Calculated properties

With PBEsol against the same mixture relaxed again, we obtain for Ca<sub>2</sub>HfO<sub>4</sub> (Pmc2<sub>1</sub>, orthorhombic) (compare: mixture) a formation energy with respect to competing phases (PBEsol) of 48 meV/atom.
Calculations on monoclinic Nb6C5 (C2/m) (compare: mixture) with PBEsol against the same mixture relaxed again yield a formation energy with respect to competing phases (PBEsol) of -67 meV/atom.